Calculated properties

| Crystal | Symmetry | Method | Result |
|---|---|---|---|
| monoclinic MnIr₂Te₆ | C2/m, no. 12 | r2SCAN + SOC | orbital moment μ_L of Mn for b-axis magnetisation 0.071 Bohr magnetons |
| V4NiRh4 | I4/mmm | r2SCAN + SOC | orbital moment of V for a-axis magnetisation -0.006 Bohr magnetons; orbital moment of Ni for a-axis magnetisation -0.001 Bohr magnetons |